Computed values

crystal & space group & method & remark & result \\
\hline
In4NAs3 & Amm2 & HSE06 & - & cell volume V (Z = 2) 396.2 Å³ \\
FeCoZnSi & F-43m & PBE & - & cell volume 193.7 Å³; number of atoms in the cell 16 \\
VFe4AlSi2 & R-3m & HISS & - & unit-cell volume (hexagonal axes) 247.8 Å³; number of formula units Z 3 \\
Cd2Hg2S3Se & Pm & PBEsol & - & unit cell volume 207.7 Å³; number of formula units Z 1 \\
B2Al5As4Sb3 & R3m & r2SCAN & - & unit cell volume (hexagonal axes, 42 atoms) 955.3 Å³ \\
ZrTiO4 & P21212 & PBE & - & volume of the unit cell (12 atoms) 139.5 Å³; volume per atom 11.63 Å³ \\
TiRu2O7 & P42/mnm & r²SCAN+rVV10 & - & cell volume V (Z = 4) 435.2 Å³ \\
Li2HgSiSe4 & Fmm2 & PET-OMAD-S (machine-learned potential) & - & conventional cell volume (Z = 4) 752.4 Å³; volume per atom 23.51 Å³ \\
YIn3Ir4O14 & R-3m & PBEsol & - & unit-cell volume (hexagonal axes, Z = 3) 755.6 Å³ \\
BaMn2V2O8 & R-3 & r²SCAN+U & - & unit cell volume (hexagonal axes, Z = 3) 519.5 Å³ \\
Ag5AuSc2Sb4S12 & P-1 & r²SCAN+rVV10 & - & volume of the unit cell 597.4 Å³; number of formula units Z 1; volume per atom 24.89 Å³ \\
LaGeP2 & P21 & r²SCAN+rVV10 & - & volume of the conventional unit cell (16 atoms) 357.4 Å³; volume per atom 22.34 Å³ \\
MgY2Pd3 & P4/mmm & WC & - & unit cell volume (Z = 1) 115.2 Å³ \\
PbN3Br & P21/m & MS1 & - & cell volume V 190.0 Å³; number of atoms in the cell 10 \\
SrPd2Bi & Pna21 & PBEsol & - & unit cell volume (16 atoms) 366.4 Å³; volume per atom 22.90 Å³ \\
Sc2HgB3 & R-3m & r2SCAN & - & cell volume (hexagonal axes, 36 atoms) 467.3 Å³ \\
La3InGa & Fmmm & PBEsol & - & unit cell volume 1152 Å³; number of formula units Z 8 \\
CaMg3Ta2N6 & P1 & PET-OMat-S (machine-learned potential) & - & unit cell volume (Z = 1) 171.8 Å³; volume per atom 14.32 Å³ \\
UCN & C2/m & r2SCAN & - & cell volume V (Z = 4) 160.3 Å³ \\
Ru & Pm-3n & r2SCAN & - & cell volume 111.3 Å³; number of atoms in the cell 8 \\
MgPdBi & P63/mmc & r²SCAN+rVV10 & - & unit-cell volume (6 atoms) 124.5 Å³ \\
C14H12BrNO4 & C2 & r²SCAN+rVV10 & - & cell volume 1308 Å³; number of atoms in the cell 128 \\
LiCdC12 & P6/mmm & r2SCAN & doubtful: it relaxed to a cell whose proportions differ from the given one's by over 8% & conventional cell volume (14 atoms) 170.8 Å³; volume per atom 12.20 Å³ \\
IrSnO4 & Cmmm & PBE & - & cell volume (Z = 2) 142.9 Å³; volume per atom 11.91 Å³ \\